Calculations on TiNi3 in Fmmm with DFT (PBEsol) yield a unit cell volume of 181.2 Å³, a number of formula units Z of 4 and a volume per atom of 11.33 Å³.

With r2SCAN+rVV10, we obtain for RbKPtS2 in Imm2 a unit-cell volume of 247.9 Å³, a number of atoms in the cell of 10 and a volume per atom of 24.79 Å³.

Calculations on BaLaDyMgSeS4 in Cmc21 with DFT (PBE) yield a unit cell volume of 910.4 Å³, a number of formula units Z of 4 and a volume per atom of 25.29 Å³.

With DFT (PBEsol), we obtain for Al2CF2 in P-3m1 a cell volume of 56.65 Å³ and a number of formula units Z of 1.

With DFT (PBE), we obtain for NpPd3Si2 in Imma a conventional cell volume (24 atoms) of 410.2 Å³ and a volume per atom of 17.09 Å³.

With AM05, we obtain for GeC in P42/mnm a conventional cell volume of 101.8 Å³ and a number of atoms in the cell of 8.

Calculations on SnMo2S5Se in Cm with r2SCAN+rVV10 yield a conventional cell volume of 374.5 Å³ and a number of atoms in the cell of 18.

With AM05, we obtain for Cs2Rb2Br3I in Cmmm a unit-cell volume of 775.1 Å³ and a number of formula units Z of 2.

Calculations on EuZnS2 in Pnma with PBE+U yield a volume of the conventional unit cell of 365.6 Å³, a number of formula units Z of 4 and a volume per atom of 22.85 Å³.

With r2SCAN meta-GGA, we obtain for Cs2TiWN4 in I-4 a conventional cell volume of 323.8 Å³, a number of formula units Z of 2 and a volume per atom of 20.24 Å³.

With r2SCAN meta-GGA, we obtain for Ni4Ga3Al in Im-3m a unit-cell volume (16 atoms) of 189.9 Å³.

Calculations on SrCaMgPBi in Cmc21 with HSE06 hybrid DFT yield a unit cell volume (20 atoms) of 586.9 Å³ and a volume per atom of 29.35 Å³.

Calculations on ZrPdNiAl in F-43m with HSE06 hybrid DFT yield a volume of the unit cell of 246.0 Å³, a number of atoms in the cell of 16 and a volume per atom of 15.38 Å³.

Calculations on DyZnSi in P-6m2 with SCAN+rVV10 yield a cell volume V (3 atoms) of 57.87 Å³.

Calculations on RbKLi2Se2 in P4mm with r2SCAN+rVV10 yield a volume of the unit cell (6 atoms) of 150.3 Å³.

With DFT (PBEsol), we obtain for AuMnO2 in C2/m (remark: not the ground state) a volume of the unit cell of 97.93 Å³ and a number of formula units Z of 2.

Calculations on graphite (C) in P63/mmc with rev-vdW-DF2 yield a conventional cell volume (4 atoms) of 34.75 Å³.

Calculations on Sn5SSe4 in I4/mmm with DFT (PBEsol) yield a conventional cell volume of 514.6 Å³, a number of formula units Z of 2 and a volume per atom of 25.73 Å³.

With r2SCAN meta-GGA, we obtain for FeNi2 in C2/m a cell volume V of 132.0 Å³ and a number of atoms in the cell of 12.

With DFT (PBEsol), we obtain for La2Ag2ZnSn in Pc a conventional cell volume (12 atoms) of 287.8 Å³.

Calculations on NaFe2Ge2 in I4/mmm with DFT (PBE) yield a conventional cell volume of 161.1 Å³, a number of atoms in the cell of 10 and a volume per atom of 16.11 Å³.

With DFT-LDA, we obtain for CoPd5 in Cmmm a cell volume V (Z = 2) of 163.5 Å³.

Calculations on 15R-ZnS in R3m with Stillinger-Weber (force field) yield a cell volume V (hexagonal axes) of 592.4 Å³ and a number of atoms in the cell of 30.

Calculations on Pb3HfTi2O9 in P4mm with r2SCAN+rVV10 (remark: doubtful: it relaxed to a cell whose proportions differ from the given one's by over 8%) yield a cell volume of 195.6 Å³ and a number of formula units Z of 1.